DFT results

According to r2SCAN+U, Ce8Pt2ZrO20 (No. 1) has a volume of 13.2 Å³/atom.